Calculated properties

Crystal & Space group & Functional & Result \\
\hline
Ba$_{2}$HfMoO$_{6}$ & I4/mmm & r²SCAN+U & unit cell volume (20 atoms) 282.2 Å³; volume per atom 14.11 Å³ \\
RuCoPtNi & Pmmm & DFT (PBE) & volume of the conventional unit cell 51.91 Å³; number of atoms in the cell 4 \\
YCuW2O8 & P-1 & MACE-MPA-0 (machine-learned potential) & cell volume 163.6 Å³; number of formula units Z 1 \\
Ca$_{2}$PdAu & Fm-3m & r2SCAN meta-GGA & unit cell volume 360.4 Å³; number of atoms in the cell 16 \\